- monoclinic Al$_6$TeSe$_2$S$_3$ (space group #8): SevenNet-l3i5+D3(BJ) (machine-learned potential) cell volume (24 atoms) 584.7 Å³
- triclinic Cs$_2$(O$_2$)F$_6$ (space group #1): DFT (r2SCAN) cell volume 201.9 Å³, number of atoms in the cell 10
- Fe2Sn3Pb (space group Fmm2): DFT (r2SCAN) cell volume (24 atoms) 487.8 Å³, volume per atom 20.32 Å³
- orthorhombic Ca$_2$In (space group #63): DFT (PBEsol) cell volume (12 atoms) 378.6 Å³, volume per atom 31.55 Å³
- tetragonal Sr$_2$AgAu$_4$Ge$_3$ (space group #115): DFT (r2SCAN) cell volume 218.2 Å³, number of atoms in the cell 10
- monoclinic LaNbS$_4$ (space group #15): DFT (r2SCAN) cell volume (Z = 4) 567.2 Å³
- orthorhombic In$_3$GaAs$_3$Sb (space group #38): DFT-LDA cell volume 444.3 Å³, number of formula units Z 2
- tetragonal VNbO$_4$ (space group #119): PET-OMat-S (machine-learned potential) cell volume (Z = 2) 155.0 Å³, volume per atom 12.91 Å³
- orthorhombic Mo$_2$PtAg (space group #25): DFT (PBE) cell volume (Z = 1) 63.26 Å³
- Cu3BiSe4 (space group Pmm2): DFT (PBEsol) cell volume (8 atoms) 183.5 Å³, volume per atom 22.94 Å³
- rhombohedral Al$_8$C$_3$N$_4$ (space group #166): DFT (r2SCAN) cell volume (hexagonal axes) 493.7 Å³, number of formula units Z 3, volume per atom 10.97 Å³
- β-LiAg (space group #221): PW91 cell volume 31.38 Å³, number of formula units Z 1
- trigonal PbSb$_4$Te$_7$ (space group #164): rev-vdW-DF2 cell volume 396.0 Å³, number of atoms in the cell 12
- tetragonal ZnNi(CN)$_4$ (space group #132): DFT (r2SCAN) cell volume (Z = 2) 355.2 Å³, volume per atom 17.76 Å³
- orthorhombic TaMoN$_2$ (space group #59): DFT (r2SCAN) cell volume 167.2 Å³, number of formula units Z 4
- trigonal Al$_2$SeS (space group #156): DFT-LDA cell volume (8 atoms) 179.3 Å³, volume per atom 22.42 Å³
- rhombohedral Ni$_3$InSnS$_2$ (space group #166): r2SCAN+SOC cell volume (hexagonal axes, Z = 3) 336.3 Å³, volume per atom 16.01 Å³
- rhombohedral Co$_3$IrGe$_3$Sb$_6$Te$_3$ (space group #148): DFT (r2SCAN) cell volume (hexagonal axes) 2174 Å³, number of atoms in the cell 96, volume per atom 22.65 Å³
- ScInGa2O6 (space group P-3m1): DFT (PBEsol) cell volume (10 atoms) 112.5 Å³
- tetragonal Ta$_3$Si$_2$ (space group #127): DFT (r2SCAN) cell volume (10 atoms) 156.2 Å³
- hexagonal WC: DFT (r2SCAN) cell volume (2 atoms) 20.83 Å³, volume per atom 10.41 Å³
- sillenite Bi$_{12}$TiO$_{20}$: DFT (PBE) cell volume (66 atoms) 1110 Å³, volume per atom 16.82 Å³
- orthorhombic Ru$_2$HfSi (space group #63): DFT (r2SCAN) cell volume 238.2 Å³, number of atoms in the cell 16
- tetragonal PuPd$_2$Si$_2$ (space group #139): MACE-MPA-0 (machine-learned potential) cell volume (Z = 2) 174.1 Å³
- CaCu2Al (space group R-3m): DFT (r2SCAN) cell volume (hexagonal axes, Z = 3) 231.3 Å³, volume per atom 19.27 Å³
- tetragonal Mg$_2$CdZnO$_4$ (space group #115): PET-OMat-S+D3(BJ) (machine-learned potential) cell volume 104.3 Å³, number of atoms in the cell 8, volume per atom 13.03 Å³
- cubic La$_2$IrAg (space group #225): DFT (PBE) cell volume (16 atoms) 402.7 Å³
- tetragonal HfAuAg (space group #107): LAK cell volume (Z = 2) 115.7 Å³, volume per atom 19.28 Å³
- YZn2GaAl (space group Imm2): DFT-LDA cell volume 170.5 Å³, number of formula units Z 2
- tetragonal LiBi (space group #123): DFT-LDA cell volume (2 atoms) 44.62 Å³
- tetragonal CdZnS$_2$ (space group #115): PET-OMAD-S+D3(BJ) (machine-learned potential) cell volume 84.86 Å³, number of formula units Z 1, volume per atom 21.21 Å³
- trigonal Pd$_9$MgZn$_2$ (space group #164): r2SCAN+SOC cell volume (12 atoms) 176.8 Å³